{"formula": "osmium tetroxide", "sg": "C2/c", "case": "Os-189 Moessbauer spectrometry", "xc": "r2SCAN+rVV10", "δ(Os) relative to the ¹⁸⁹Ir source [mm/s]": -3.62}
{"formula": "C18H42O2OsP2", "sg": "P-1", "case": "Os-189 Moessbauer spectrometry", "xc": "r2SCAN+rVV10", "δ(Os) relative to the ¹⁸⁹Ir source [mm/s]": -2.02}
{"formula": "B2 Er1 Os1", "sg": "Pnma", "case": "Os-189 Moessbauer spectrometry", "xc": "r²SCAN", "δ(Os) relative to the ¹⁸⁹Ir source [mm/s]": -0.06}
{"formula": "double perovskite Sr2YOsO6", "case": "Os-189 Moessbauer spectrometry", "xc": "r²SCAN", "δ(Os) relative to the ¹⁸⁹Ir source [mm/s]": -0.14}
{"formula": "BaMg2OsH8", "sg": "P42/mmc", "case": "189Os Mössbauer spectrum", "xc": "r²SCAN", "δ(Os) relative to the ¹⁸⁹Ir source [mm/s]": 0.27}
{"formula": "Li1 Nd2 O6 Os1", "sg": "P21/c", "case": "Os-189 Moessbauer spectrometry", "xc": "r²SCAN", "δ(Os) relative to the ¹⁸⁹Ir source [mm/s]": -0.22}
{"formula": "Eu1 Os2 P2", "sg": "I4/mmm", "case": "Os-189 Moessbauer spectrometry", "xc": "r²SCAN", "δ(Os) relative to the ¹⁸⁹Ir source [mm/s]": 0.72}
{"formula": "Br8 Fe2 Os1", "sg": "C2/m", "case": "Os-189 Moessbauer spectrometry", "xc": "r2SCAN+rVV10", "δ(Os) relative to the ¹⁸⁹Ir source [mm/s]": 1.42}